DFT results

Formula, Symmetry, System, Functional, Remark, Result
Ir3PtAl4, P4/mmm, "(110) surface, 4.1 Å film", DFT-HSE06, -, calculated band gap 0.0 eV
Se4TiZr2, No. 12, -, DFT-r2SCAN, -, log moment slope with log volume 1.69; hydrostatic bulk modulus 72.2 GPa
ordered Ga0.875Al0.125Sb, No. 216, -, r2SCAN+rVV10, -, isochoric specific heat at 298 K 0.253 J/(g K)
SrRh2IrGa4, R-3m, -, DFT-r2SCAN, -, field gradient Vzz (Sr) -0.56 ×10²¹ V/m²; field gradient's asymmetry (Sr) 0.00; quadrupole coupling size (Sr) 4.11 MHz; highest NQR line (Sr) 0.685 MHz; field gradient Vzz (Rh) -1.22 ×10²¹ V/m²; field gradient's asymmetry (Rh) 0.00
β-ClNZr, -, -, r2SCAN+rVV10, -, electron density of states mass 2.9 m_e; effective density of conduction states at 300 K 1.3e+20 per cm³; distance to the next conduction band 1.09 eV; hole mass 1.1 m_e; hole density of states mass 1.0 m_e; effective density of valence states at 300 K 2.7e+19 per cm³
ScCrPd14, P4/mmm, -, DFT-r2SCAN, -, quadrupole coupling size (Cr) 4.42 MHz; highest NQR line (Cr) 2.21 MHz
crystalline Nb3Cr/amorphous HfO2 interface, -, -, DFT-r2SCAN, a learned potential made the glass, work function of the parted electrode 4.346 eV; unrelaxed work of separation 3.108 J/m²
AgAu2Ca, No. 59, -, DFT-r2SCAN, -, calculated band gap with spin-orbit coupling 0.00 eV
Ba3O9Sb2Sr, No. 2, -, DFT-r2SCAN, -, electron Frohlich coupling 3.02; electron polaron binding 126 meV; electron polaron mass 0.82 m_e; mean longitudinal polar phonon 40 meV
YCd2, P6/mmm, -, DFT-r2SCAN, -, "electrons per atom (filled shells, Y 4d) 2.5; band centre from the Fermi level (filled shells, Y 4d) -1.65 eV; electrons per atom (filled shells, Cd 4d) 9.9; band centre from the Fermi level (filled shells, Cd 4d) -9.02 eV"
Ge3NiSr2, No. 25, -, DFT-r2SCAN, -, plasma frequency 3.36 eV; rms Fermi velocity 5.12 ×10⁵ m/s; resistivity times mean free path 23.7 ×10⁻¹⁶ Ω m²; lowest plasma frequency 2.38 eV; highest plasma frequency 3.91 eV; resistivity times mean free path along best axis 18.1 ×10⁻¹⁶ Ω m²
AuBa2F6, No. 64, -, DFT-r2SCAN, -, hole mass (along b) 2.8 m_e; hole mass (along c) 11 m_e
BaF4Pd, No. 140, -, DFT-r2SCAN, -, electron Frohlich coupling 6.63; mean longitudinal polar phonon 33 meV
K4Co7O16, P21, -, DFT-r2SCAN, doubtful: two programs disagree under PBEsol, magnetic moment 0.4 μB/atom
SnSe(100) [Pnma]/antifluorite Mg2Si(110) junction, -, -, r2SCAN+rVV10, -, work of separation 0.854 J/m²; shortest distance across 2.67 Å; interface dipole -0.157 eV
CoLa2N3, No. 71, -, DFT-r2SCAN, -, nearest neighbours (Co–N) 1.91 Å; nearest neighbours (La–N) 2.51 Å